First-principles data

We ran PBEsol+DMFT on tetragonal Hf2MnRh (P4/mmm) (-1.6% uniaxial strain along [110]) and found that its Sommerfeld coefficient γ is 2.632 mJ/(mol K²).
We ran PBEsol+DMFT on monoclinic TiZn5 (P2/m) and found that its Sommerfeld coefficient γ is 7.662 mJ/(mol K²).
We ran r²SCAN on trigonal La3Ni2Rh2As4 (P-3m1) and found that its energy above the convex hull is 59 meV per atom, its E_coh per atom is 5.05 eV/atom, its electronic density of states at the Fermi level N(EF) is 0.46 per eV per atom, its bare electronic specific heat coefficient γ is 12.0 mJ/(mol K²) and its density is 7.68 g cm⁻³.
We ran r²SCAN on tetragonal SrCo2Ga2B (P4/mmm) and found that its energy above the convex hull is 116 meV per atom, its E_coh per atom is 4.13 eV/atom, its electronic density of states at the Fermi level N(EF) is 0.33 per eV per atom, its bare electronic specific heat coefficient γ is 4.62 mJ/(mol K²) and its density is 6.49 g cm⁻³.
When hexagonal CaAgTl (P-6m2) is calculated with r²SCAN, the energy above the convex hull is 3 meV per atom, the E_coh per atom is 2.70 eV/atom, the electronic density of states at the Fermi level N(EF) is 0.45 per eV per atom, the bare electronic specific heat coefficient γ is 3.21 mJ/(mol K²), the density is 7.78 g cm⁻³ and the formation enthalpy with spin-orbit coupling is -0.385 eV/atom.
We ran r²SCAN on Sr4InGa (P-1) and found that its energy above the convex hull is 47 meV per atom, its E_coh per atom is 2.42 eV/atom, its electronic density of states at the Fermi level N(EF) is 0.44 per eV per atom, its bare electronic specific heat coefficient γ is 6.18 mJ/(mol K²) and its density is 3.68 g cm⁻³.
We ran PBEsol+DMFT on TiMo2CN2 (Cm) and found that its Sommerfeld coefficient γ is 2.466 mJ/(mol K²).
We ran r²SCAN on TeSO4 (Cc) and found that its Cv (T = 50 K) is 27.0 J/(mol K), its Cv (T = 100 K) is 54.0 J/(mol K), its Cv (T = 200 K) is 88.8 J/(mol K), its Cv (T = 298 K) is 109.2 J/(mol K), its Cv (T = 600 K) is 135.0 J/(mol K) and its Cv (T = 1000 K) is 144.0 J/(mol K).
When triclinic Rb2TlCu2Cl6 (P-1) is calculated with r2SCAN+U+rVV10, the energy above the convex hull is 53 meV per atom, the electronic density of states at the Fermi level N(EF) is 0.23 per eV per atom, the bare electronic specific heat coefficient γ is 5.9 mJ/(mol K²), the density is 3.89 g cm⁻³ and the formation enthalpy with spin-orbit coupling is -1.318 eV/atom.
When BiAuO(SO4) (P21/c) is calculated with PET-MAD, harmonic, on a structure that the potential relaxed and DFT didn't, the MLIP ratio of the top to the bottom of the first phonon gap (1 if gapless) is 1.04, the MLIP zero-point energy E_ZPE is 73.7 meV per atom and the vibrational entropy at 298 K from a machine-learning potential is 208.0 J/(mol K).
We ran r²SCAN on Mg3MoN4 (Pmn21) and found that its vib. entropy (50 K) is 4.0 J/(mol K), its vib. entropy (100 K) is 21.6 J/(mol K), its vib. entropy (200 K) is 71.2 J/(mol K), its vib. entropy (298 K) is 120.8 J/(mol K), its vib. entropy (600 K) is 234.4 J/(mol K) and its vib. entropy (1000 K) is 329.6 J/(mol K).
When Y3Pd20Ge6 (Fm-3m) is calculated with r²SCAN, the energy above the convex hull is 11 meV per atom, the E_coh per atom is 4.74 eV/atom, the electronic density of states at the Fermi level N(EF) is 0.38 per eV per atom, the bare electronic specific heat coefficient γ is 26.1 mJ/(mol K²) and the density is 9.86 g cm⁻³.
We ran GGA-PBEsol on tetragonal NbW (P4/nmm) and found that its lowest zone-center optical phonon frequency (negative if imaginary) is 134.0 cm^-1, its linear CTE α_avg (300 K) is 5.388 10⁻⁶/K, its macroscopic Grüneisen parameter at room temperature is 1.663, its isobaric heat capacity at room temperature is 48.10 J/(mol K) and its 298.15 K entropy is 62.90 J/(mol K).
When Mg2Ag9Al4 (P-3m1) is calculated with r²SCAN, the energy above the convex hull is 66 meV per atom, the E_coh per atom is 2.95 eV/atom, the electronic density of states at the Fermi level N(EF) is 0.24 per eV per atom, the bare electronic specific heat coefficient γ is 8.4 mJ/(mol K²) and the density is 7.33 g cm⁻³.
When cubic ordered CoSi0.75Ge1.25 (P-43m) is calculated with PBEsol+DMFT, the Sommerfeld coefficient γ is 2.379 mJ/(mol K²).
We ran r²SCAN on ScCoRu2C (P4/mmm) and found that its energy above the convex hull is 12 meV per atom, its E_coh per atom is 6.08 eV/atom, its electronic density of states at the Fermi level N(EF) is 0.40 per eV per atom, its bare electronic specific heat coefficient γ is 4.75 mJ/(mol K²) and its density is 8.36 g cm⁻³.